Computed values

At the a calculation of effective masses (r²SCAN on HSE06's structure, without spin-orbit coupling) level, Sr₂GeO₄ (space group I4/mmm) shows a mean hole mass of 1.76 mₑ, a density-of-states mass of the electrons of 0.42 mₑ, an electron mass in the lightest direction of 0.39 mₑ, an electron mass in the heaviest direction of 0.51 mₑ, an electrons' distance to the next band at their edge of 2.35 eV and a density-of-states mass of the holes of 3.45 mₑ. At the a calculation of effective masses (r²SCAN on HSE06's structure, without spin-orbit coupling) level, Li₂GeTeO₆ (space group R3) shows a mean hole mass of 6.31 mₑ, a density-of-states mass of the electrons of 0.55 mₑ, an electron mass in the lightest direction of 0.49 mₑ, an electron mass in the heaviest direction of 0.75 mₑ, an electrons' distance to the next band at their edge of 3.21 eV and a density-of-states mass of the holes of 19.39 mₑ. According to r²SCAN+D4, averaged at 300 K, β-HfNCl has a mean hole mass of 1.30 mₑ. At the r²SCAN, averaged at 300 K level, LuInGa₂O₆ (space group P1̄) shows a mean hole mass of 3.98 mₑ. According to r²SCAN, averaged at 300 K, CsKO (space group C2/m) has a mean hole mass of 7.57 mₑ. According to r²SCAN+rVV10, averaged at 300 K, Cd2TeI2 (space group I-4m2) has a mean hole mass of 0.84 mₑ. According to r²SCAN, without spin-orbit coupling, averaged at 300 K, LiZnN (space group F4̄3m) has a mean hole mass of 0.87 mₑ. According to r²SCAN, averaged at 300 K, zinc-blende BeTe has a mean hole mass of 0.407 mₑ. At the r²SCAN+rVV10, averaged at 300 K level, BaAgP (space group P63/mmc) shows a mean hole mass of 0.22 mₑ. According to r²SCAN+rVV10, averaged at 300 K, CaI₂ (space group P3̄m1) has a mean hole mass of 0.90 mₑ. According to r²SCAN+rVV10, averaged at 300 K, Zn2ZrO4 (space group R-3m) has a mean hole mass of 1.98 mₑ. At the r²SCAN, averaged at 300 K level, Pb2GaNbO6 (space group Cmc21) shows a mean hole mass of 0.66 mₑ. At the a calculation of effective masses (r²SCAN on HSE06's structure, without spin-orbit coupling) level, Al2Ge2O7 (space group C2/m) shows a mean hole mass of 2.75 mₑ, a density-of-states mass of the electrons of 0.37 mₑ, an electron mass in the lightest direction of 0.33 mₑ, an electron mass in the heaviest direction of 0.40 mₑ, an electrons' distance to the next band at their edge of 3.84 eV and a density-of-states mass of the holes of 5.82 mₑ. At the r²SCAN, averaged at 300 K level, Sr2ScIn3O8 (space group Pmn21) shows a mean hole mass of 5.10 mₑ. At the a calculation of effective masses (r²SCAN on HSE06's structure, without spin-orbit coupling) level, orthorhombic Ga2Se3 (space group Imm2) shows a mean hole mass of 0.88 mₑ, a density-of-states mass of the electrons of 0.18 mₑ, an electron mass in the lightest direction of 0.15 mₑ, an electron mass in the heaviest direction of 0.25 mₑ, an electrons' distance to the next band at their edge of 1.41 eV and a density-of-states mass of the holes of 1.48 mₑ. According to r²SCAN+D4, averaged at 300 K, CuHgSBr (space group Pmma) has a mean hole mass of 1.13 mₑ.